Simulation summary

trigonal Zn3S2Te (P3m1, No. 156), antimony substitutional on tellurium (Sb_Te), 1 in every 4 substituted
functional: HSE
calculated widest gap in the density of states around E_F: 0.530 eV
calculated highest occupied to lowest unoccupied eigenvalue gap: 0.000 eV

Ti3Ir2Ga3 (P-62m)
functional: r²SCAN
single-crystal elastic constant C11: 249 GPa
single-crystal elastic constant C12: 141 GPa
single-crystal elastic constant C13: 99.0 GPa
single-crystal elastic constant C33: 288 GPa
single-crystal elastic constant C44: 97.1 GPa

I-42d SiO2(101) on R-3 NiTiO3(0001)
functional: r²SCAN+rVV10
closest atomic contact across the interface: 1.70 Å

rhombohedral CaNi2Al (R-3m, No. 166), in the unit cell of CaNi2Ga
functional: WC
D(E) averaged from about 0.2 eV below to about 0.2 eV above E_F: 0.603 states/eV per atom
Fermi-surface average of v_F: 4.603 10⁵ m/s

tetragonal SrAg2O4 (I41/a, No. 88)
functional: r²SCAN
specific heat c_v at 298 K: 0.380 J g⁻¹ K⁻¹

monoclinic Ti3N4 (C2/m, No. 12)
functional: HSEsol
calculated electronic band gap: 1.06 eV
lab value: Ti3N4 (phase not stated): optical gap 0.93 eV

monoclinic K2ThSeS2 (C2/m, No. 12), yttrium substitutional on thorium (Y_Th)
functional: r²SCAN+rVV10 with HSE06 band edges
FWHM at room temperature of the luminescence from electron capture by a centre of charge 0: 0.54 eV

monoclinic In3AlN4 (Cm, No. 8)
functional: r²SCAN
position of the strongest Raman peak: 245 cm-1
percentage of the total Raman spectral area in the strongest line: 13
Raman scattering efficiency of the most intense mode: 290 ×10⁻⁹ per cm per sr
combined scattering efficiency of all Raman-active modes: 2100 ×10⁻⁹ per cm per sr
average electronic dielectric constant: 6.76

VRu2Si (Fm-3m), at 7.5 GPa
functional: WC
remark: not the ground state
D(E) averaged from about 0.2 eV below to about 0.2 eV above E_F: 0.782 states/eV per atom
Fermi-surface average of v_F: 2.122 10⁵ m/s
spin polarization near the Fermi level: 71.48 %
maximum local spin moment: 0.751 μ_B

CaTiO(PO4) (C2/c)
functional: r²SCAN+U
single-crystal elastic constant C11: 182 GPa
single-crystal elastic constant C12: 64.2 GPa
single-crystal elastic constant C13: 49.4 GPa
single-crystal elastic constant C22: 281 GPa
single-crystal elastic constant C23: 86.8 GPa
single-crystal elastic constant C33: 194 GPa

hexagonal SrCuSi (P63/mmc, No. 194)
functional: r²SCAN
magnetic moment per atom: 0.00 μ_B/atom

amorphous SiON (37 at.% Si, 40.9 at.% O and 22 at.% N)
functional: r²SCAN+rVV10
remark: a learned potential made the glass; this method failed its lab check; its conductivities tend to be low
AF thermal conductivity at 600 K: 1.29 W/(m K)